MoRu2Si (space group P4/mmm); PET-OMAD-S (machine-learned potential); softest optical mode frequency at q = 0 (negative if unstable) 147.4 cm-1; directionally averaged linear coefficient of thermal expansion (CTE) at 300 K 7.536 10⁻⁶/K; Gruneisen gamma at 300 K 2.187; heat capacity Cp at 300 K 91.80 J/(mol K); 298.15 K entropy 110.12 J/(mol K)